First-principles data

[DFT-PBE] monoclinic Pb4MnS2Te3 in C2/m, monoclinic (remark: another spin order may be lower): net moment = 5.0 μB/formula unit
[DFT-r2SCAN] cubic Ir2BeGa in Fm-3m, cubic: net magnetic moment = 0.00 μB/formula unit
[r²SCAN+rVV10] orthorhombic SrGaH5 in Pnma, orthorhombic: magnetic moment per formula unit = 0.00 μB
[DFT-r2SCAN] ReSi in P213: total spin moment per formula unit = 0.00 μB